First-principles data

Within r2SCAN shifted to the HSE06 gap, the sodium silver fluoride NaAgF6 (R-3) is found to have a refractive index extrapolated to infinite wavelength of 1.84, an ε_∞ of 3.37, a refractive index at 589 nm of 1.92, a long-wavelength Δn of 0.011, a Δn at 589 nm of 0.012 and a V-number of 13.
Within r²SCAN, the barium palladium indium silicide BaPd2InSi (P4/nmm) is found to have a 450 nm reflectance of 39 %, a 550 nm reflectance of 65 %, a 633 nm reflectance of 60 % and a 650 nm reflectance of 60 %.
B3CsO7Si (Pna2_1) was studied in r²SCAN, where its highest polar LO phonon frequency equals 1548 cm-1.
Within r2SCAN+rVV10, the magnesium cadmium chloride Mg3CdCl8 (R-3m) is found to have a nearest-neighbour Mg–Cl distance of 2.51 Å and a nearest-neighbour Cd–Cl distance of 2.61 Å.
the potassium sodium hafnium sulfide KNaHfS3 (C2/m) was studied in r²SCAN, where its 3p orbital population per K atom (occupied states) equals 6.0, its DOS-weighted average of E − E_VBM over occupied K 3p states equals -12.86 eV, its 5d orbital population per Hf atom (occupied states) equals 2.5, its 3p orbital population per S atom (occupied states) equals 4.9 and its DOS-weighted average of E − E_VBM over occupied S 3p states equals -1.71 eV.
the rubidium manganese chloride RbMn2Cl5 (Cmcm) (absolute temperature 300 K) was studied in r2SCAN+U+rVV10, where its third-order force as a percentage of the second-order force for classical thermal displacements equals 24, its percentage share of four-phonon interactions in the scattering of heat-conducting phonons equals 14 and its tunnelling contribution as a percentage of thermal conductivity equals 27.
Within r²SCAN, a (0001)-oriented surface of manganese aluminum silicide MnAl2Si (P6_3/mmc) (outermost layer Al, subsurface MnSi) is found to have a half the trace of the surface stress tensor (tensile positive) of 0.4 N/m.
Within HSE06, a (11-20)-oriented surface of CoPdNi2 intermetallic (P3m1) (t_film = 5.1 Å) is found to have a theoretical band-gap energy of 0.00 eV.
SiB2.292N0.875 glass (density 2.446 g/cm³) was studied in r2SCAN+rVV10 (remark: a learned potential made the glass; the alloy has partly unmixed; this method failed its lab check; its conductivities tend to be low), where its κ_AF at 600 K equals 1.30 W m⁻¹ K⁻¹.
Within HISS, SrPt3Al2 intermetallic (P6/mmm) (remark: without LO-TO splitting) is found to have a highest optical phonon frequency at Γ of 381 cm-1.
A (201)-oriented surface of magnesium zinc oxide Mg4ZnO5 (C2/m) (outermost layer a half layer of Zn, subsurface O, from the bulk band edges) was studied in HSE06, where its surface electron affinity χ equals 0.59 eV.
Within HSE06, a (100)-oriented surface of BaCaLa intermetallic (P4/nmm) (t_film = 3.9 Å) is found to have a theoretical band-gap energy of 0.00 eV.
V2Rh3Ir3 intermetallic (Amm2) was studied in r²SCAN, where its DOS at the Fermi level equals 0.45 per eV per atom.
Within r2SCAN shifted to the HSE06 gap, Ti2CoRhSb2 (Pm) is found to have a theoretical onset energy in excess of the band gap E_g of 0.69 eV, a threshold energy for direct absorption of 10 per micrometer of 2.05 eV, a direct absorption coefficient at 589 nm of 15 per μm and an ideal PCE at 0.5 μm absorber thickness (direct transitions only) of 16.2 %.
Within HSE06+SOC, conduction electrons in Ba2F5O8Si2Y3 (Pba2) is found to have a S (900 K, doping 1e+18 cm⁻³) of -556 μV/K, a S (900 K, doping 1e+19 cm⁻³) of -359 μV/K, a S (900 K, doping 1e+20 cm⁻³) of -172 μV/K and a S (900 K, doping 1e+21 cm⁻³) of -27 μV/K.
La8Zn2In intermetallic (C2/m) was studied in r²SCAN, where its unscreened free-carrier plasma energy ħω_p equals 2.43 eV, its minimum Drude plasma frequency over polarization directions equals 2.23 eV, its lowest bulk plasmon energy equals 10.80 eV, its negative of the ratio of the real to the imaginary part of the permittivity at 633 nm equals 0.46, its solar absorptance α_s (opaque) equals 32 % and its VLT (10 nm film) equals 20 %.
Within r2SCAN+rVV10, CaMgC (Pnma) is found to have an atomic volume of 15.2 Å3/atom.
P-type carriers in barium zirconium oxide Ba4ZrO6 (R-3c) was studied in HSE06+SOC, where its S (300 K, doping 1e+18 cm⁻³) equals 538 μV/K, its S (300 K, doping 1e+19 cm⁻³) equals 342 μV/K, its S (300 K, doping 1e+20 cm⁻³) equals 166 μV/K and its S (300 K, doping 1e+21 cm⁻³) equals 67 μV/K.
Within MACE-MPA-0 (machine-learned potential), the (11-20) surface of MgMoN2 (P63/mmc) (4.3 Å film) is found to have a γ_surf of 1.99 J/m^2.
amorphous Nb53Ba27Si20 oxide was studied in r2SCAN+rVV10 (remark: a learned potential made the glass), where its c_v (harmonic, 500 K) equals 0.526 J g⁻¹ K⁻¹ and its c_v (harmonic, 600 K) equals 0.546 J g⁻¹ K⁻¹.
Within r2SCAN+U+rVV10, the cesium chromium vanadium iodide CsCrVI6 (P312) is found to have an E_f of -0.86 eV atom⁻¹.
Within r²SCAN, TiNiIr2 intermetallic (P4/mmm) is found to have an elastic stiffness constant C11 of 451 GPa, an elastic stiffness constant C12 of 186 GPa, an elastic stiffness constant C13 of 217 GPa, an elastic stiffness constant C33 of 391 GPa, an elastic stiffness constant C44 of 192 GPa and an elastic stiffness constant C66 of 205 GPa.
PdNi2Al3 (P4/mmm) was studied in r2SCAN+rVV10, where its theoretical band-gap energy equals 0.00 eV.
Within r2SCAN+rVV10, the hafnium tin selenide HfSn4Se10 (P-3m1) is found to have an E_f of -0.66 eV atom⁻¹.